Computed values

- delta-Y₂S₃ (space group P2₁/m, No. 11), neutral vacancy on the S sublattice (V_S), in the sulfur-rich limit, 2e position at fractional coordinates 0.55, 0.25, 0.58: DFT (r2SCAN) defect formation enthalpy ΔHf 4.18 eV
- SrGaAlSe4 (space group P4/nbm), neutral Se vacancy, Se-rich: r2SCAN+rVV10 defect formation enthalpy ΔHf 3.08 eV
- CaLa₃Te₄ (space group Cmmm, No. 65), neutral Ca-on-La antisite defect (Ca_La) (site 1 of 2), relative to the pure elements, supercell of 32 atoms: DFT-PBEsol defect formation enthalpy ΔHf -0.08 eV
- LaPd₄Al (space group Cmmm, No. 65), neutral native La interstitial (Laᵢ), relative to the pure elements, supercell of 36 atoms: TM (remark: doubtful: it includes the strain energy of another functional's geometry) defect formation enthalpy ΔHf 1.64 eV
- Co₂Ni₂Si₃Ge₅ (space group Cm, No. 8), neutral vacancy on the Ge sublattice (V_Ge) (next to 2 Co, 2 Ge, 2 Ni and 5 Si), relative to the pure elements, supercell of 36 atoms: PET-OMat-S (machine-learned potential) defect formation enthalpy ΔHf 1.23 eV
- VTe2H (space group R3m), neutral H vacancy, 28-atom cell, from the pure elements: PET-OMat-S+D3(BJ) (machine-learned potential) defect formation enthalpy ΔHf 0.01 eV
- Bi₃SbSTe₅ (space group Cm, No. 8), neutral vacancy on the Te sublattice (V_Te) (site 1 of 5), relative to the pure elements, supercell of 30 atoms: HSE06+D3(BJ) (remark: doubtful: it includes the strain energy of another functional's geometry) defect formation enthalpy ΔHf 2.37 eV
- Y₈GeSe₃S₃ (space group R3̄m, No. 166), neutral vacancy on the Se sublattice (V_Se), relative to the pure elements, supercell of 30 atoms: DFT-PBEsol defect formation enthalpy ΔHf 4.03 eV
- Sm₂PdGa₃ (space group Cm, No. 8), neutral vacancy on the Pd sublattice (V_Pd), Pd-rich chemical potentials: DFT (r2SCAN) defect formation enthalpy ΔHf 2.31 eV
- Cr₂ZnC (space group P6₃/mmc, No. 194), neutral vacancy on the Zn sublattice (V_Zn), relative to the pure elements, supercell of 32 atoms: MACE-MPA-0 (machine-learned potential) defect formation enthalpy ΔHf 1.84 eV
- Sn₅C₃Ge₂ (space group P3m1, No. 156), neutral vacancy on the Sn sublattice (V_Sn) (site 5 of 5), relative to the pure elements, supercell of 30 atoms: DFT-PBEsol defect formation enthalpy ΔHf -0.48 eV
- Y3Sc2Al3O12 (space group Ia-3d), neutral Y vacancy, Y-rich: DFT (r2SCAN) defect formation enthalpy ΔHf 15.16 eV
- CaHfO₃ (space group Imma, No. 74), neutral vacancy on the Ca sublattice (V_Ca), relative to the pure elements, supercell of 30 atoms: MACE-MPA-0 (machine-learned potential) defect formation enthalpy ΔHf 7.80 eV
- YMo₆Te₈ (space group R3̄, No. 148), neutral vacancy on the Y sublattice (V_Y), Y-rich chemical potentials: r2SCAN+rVV10 defect formation enthalpy ΔHf 2.92 eV
- Cu₂O (space group Pn3̄m, No. 224), neutral vacancy on the Cu sublattice (V_Cu), Cu-rich chemical potentials: DFT (r2SCAN) defect formation enthalpy ΔHf 0.53 eV
- Ti₄RhBi₂ (space group C2/c, No. 15), neutral vacancy on the Ti sublattice (V_Ti), relative to the pure elements, supercell of 28 atoms: r2SCAN+SOC (remark: doubtful: it includes the strain energy of another functional's geometry) defect formation enthalpy ΔHf 1.66 eV